compound	space group	system	method	electronic heat capacity coefficient γ [mJ/(mol K²)]
Ti2HfBi	P4/mmm	-	PBEsol+DMFT	11.976
FeZn5	Cmmm	-	PBEsol+DMFT	80.94
L10 CoPt	P4/mmm	uniaxial strain ∥ [001]: +1%	PBEsol+DMFT	37.50
Y3Fe2Au	P4/mmm	constrained to the Y3Ru2Au lattice	PBEsol+DMFT	59.706